Computed values

AgCuIn₂Sn₂S₈ (Imm2) was studied in r²SCAN + spin-orbit coupling (remark: The undoped crystal's own electrons and holes change the coefficient by 10 μV/K or more up to 10¹⁸ per cm³ at 600 K and up to 10¹⁹ at 900 K, and the second set's often at heavier doping and lower temperature too. Those values, of which some even have their sign reversed, hang on the gap, and on giving electrons and holes the same relaxation time. r2SCAN usually makes a gap too narrow. HSE06 gives these bands a gap of 1.38 eV), where its Seebeck coefficient at zero doping and 600 K with 1/τ(E) ∝ DOS(E) equals -537 uV/K and its Seebeck coefficient at zero doping and 900 K with 1/τ(E) ∝ DOS(E) equals -338 uV/K.
Within DFT-r2SCAN, the (20-1) surface of Pd5Si2 (C2/c) is found to have a surface formation energy of 1.50 J/m^2.
The 99Ru Mössbauer spectrum of BaNbRuAs₂ (I4̄m2) was studied in DFT-r2SCAN, where its Ru isomer shift relative to Ru metal equals -0.50 mm/s, its quadrupole coupling eQV_zz at the Ru site equals 0.64 mm/s, its EFG Vzz (Ru) equals 8.30 ×10²¹ V/m² and its quadrupole asymmetry parameter for ruthenium equals 0.00.
K₂CaNpTe₄ (P2/m) was studied in r²SCAN+rVV10, where its abs(m_spin) on Np (SOC) equals 3.12 Bohr magnetons.
Cu2Zn (P-3m1) was studied in rev-vdW-DF2, where its cell volume per atom equals 12.5 A^3/atom.
Nb₃Co₃C (Fd3̄m) was studied in DFT-r2SCAN, where its bare plasma frequency ωpl equals 2.66 eV, its Fermi-surface rms average of vF equals 2.06 ×10⁵ m/s, its figure of merit ρ0λ equals 16.8 ×10⁻¹⁶ Ω m² and its current spin polarization equals 56 %.
NbV2 (Fd-3m) was studied in DFT-PBEsol, where its DOS within ~0.4 eV of EF equals 1.264 states/eV per atom, its arithmetic mean of the Voigt and Reuss shear moduli equals 28.73 GPa, its Young's modulus (Voigt–Reuss–Hill average) equals 82.23 GPa, its single-crystal elastic constant C11 equals 236.0 GPa, its single-crystal elastic constant C12 equals 181.0 GPa and its single-crystal elastic constant C44 equals 29.56 GPa.
La8Al (I4/mmm) was studied in DFT-r2SCAN, where its mean La Bader volume equals 33.9 Å3 and its mean Al Bader volume equals 35.3 Å3.
Within DFT-r2SCAN, BaSc₂Pd₉ (R3̄m) is found to have a CIELAB lightness of 80, a CIELAB red-green coordinate a* of 3, a b* value of 1 and a C*ab of 3.
Within DFT-r2SCAN, Ba₃LaRhO₆ (R3̄c) (at a temperature of 300 K) is found to have a κL along a in a single 100 nm grain of 2.7 W/m·K, a lattice thermal conductivity along the b axis within a single 100 nm grain of 2.7 W/m·K and a lattice thermal conductivity along the c axis within a single 100 nm grain of 4.3 W/m·K.
Within DFT-HSE06, Cu3Al3Se4S2 (Cm) is found to have a cell volume per atom of 21.0 A^3/atom.
Within r²SCAN+rVV10 shifted to the HSE06 gap, Sr₃HgBr₈ (R3̄m) is found to have a photon energy hν at the 1 per micron onset of direct absorption of 3.14 eV, a computed absorption threshold measured from the band-gap energy of 0.36 eV, a photon energy hν at the 10 per micron onset of direct absorption of 3.93 eV, an optical absorption coefficient for vertical transitions at a wavelength of 589 nm of 0.00 per μm and an ideal solar conversion efficiency of a 0.5 micron thick PV cell without phonon-assisted absorption of 3.7 %.
HfCo₃Si₂ (Pmmn) was studied in DFT-r2SCAN, where its enthalpy of formation equals -0.57 eV/atom.
Within PBEsol+SOC, YCr2Si2 (I4/mmm) (-2% biaxial strain in the (001) plane) is found to have a DOS within ~0.2 eV of EF of 0.465 states/eV per atom, a maximum atom-resolved spin moment of 1.679 Bohr magnetons and a maximum absolute local orbital moment of 0.008 Bohr magnetons.
Within DFT-HSE06, CuP₂Se₆ (C2/c) is found to have a computed band-gap energy of 0.00 eV.
Within DFT-r2SCAN, Sr₂Ni₃PtGe₄ (P4̄m2) is found to have a ρλ product along the least favorable axis of 35.1 ×10⁻¹⁶ Ω m².